| compound | symmetry | theory | result |
|---|---|---|---|
| Y4MgZn3 | Pmmm | DFT (r2SCAN) | first-neighbor distance r(Y–Zn) 3.03 angstrom; first-neighbor distance r(Y–Mg) 3.14 angstrom |
| Y3Mg3CuAuZn | No. 174 | DFT (r2SCAN) | first-neighbor distance r(Mg–Cu) 2.72 angstrom; first-neighbor distance r(Mg–Zn) 2.93 angstrom; first-neighbor distance r(Mg–Au) 2.95 angstrom; first-neighbor distance r(Y–Au) 3.03 angstrom |
| Ba2Cu2Al3 | No. 12 | DFT (r2SCAN) | first-neighbor distance r(Cu–Al) 2.52 angstrom; first-neighbor distance r(Ba–Cu) 3.28 angstrom |
| C4H6EuN3O7 | P3221 | r2SCAN+rVV10 | first-neighbor distance r(O–H) 0.96 angstrom; first-neighbor distance r(C–O) 1.25 angstrom; minimum N–N interatomic distance 1.32 angstrom; first-neighbor distance r(C–N) 1.35 angstrom; first-neighbor distance r(Eu–O) 2.34 angstrom |
| C18H24Au2Cl2N8P2 | No. 2 | r2SCAN+rVV10 | first-neighbor distance r(C–H) 1.08 angstrom; first-neighbor distance r(C–N) 1.33 angstrom; first-neighbor distance r(C–P) 1.79 angstrom; first-neighbor distance r(Au–P) 2.23 angstrom; first-neighbor distance r(Au–Cl) 2.31 angstrom |
| La2PdPt6B | No. 166 | DFT (r2SCAN) | first-neighbor distance r(Pt–B) 2.10 angstrom; first-neighbor distance r(Pd–Pt) 2.69 angstrom; first-neighbor distance r(La–Pt) 3.07 angstrom |
| Hf3CP2 | No. 164 | DFT (r2SCAN) | first-neighbor distance r(Hf–C) 2.37 angstrom; first-neighbor distance r(Hf–P) 2.57 angstrom |
| Na3Dy2HoS6 | No. 12 | DFT (r2SCAN) | first-neighbor distance r(Ho–S) 2.73 angstrom; first-neighbor distance r(Dy–S) 2.74 angstrom; first-neighbor distance r(Na–S) 2.91 angstrom |